First-principles data

| Formula | Space group | Functional | Result |
|---|---|---|---|
| Cu3NiS4 | I-42m | r2SCAN meta-GGA | distance between the nearest nickel and sulfur atoms 2.18 Å; distance between the nearest copper and sulfur atoms 2.25 Å |
| Tl4Y3PuSe8 | R-3m | r2SCAN+rVV10 | energy above the convex hull 0.0 meV per atom; E_coh 4.54 eV atom⁻¹; ρ 7.04 g/cm³; formation energy per atom including spin-orbit coupling -1.512 eV atom⁻¹ |
| AuGaSe2O8 | C2/m | HSE06 hybrid DFT | calculated minimum direct energy gap 3.002 eV |
| Ca2FePdO6 | C2/m | r2SCAN+U | shear modulus μ 47.9 GPa; modulus of elasticity 131 GPa; Poisson's ratio ν 0.36; ρ 5.00 g/cm³; bulk modulus B 156 GPa; AU 1.1 |